| Crystal | Space group | Method | Reflectivity at 450 nm [%] | Reflectivity at 550 nm [%] | Reflectivity at 633 nm [%] | Reflectivity at 650 nm [%] |
|---|---|---|---|---|---|---|
| Ta2VRu | Fm-3m | r2SCAN | 60 | 62 | 58 | 59 |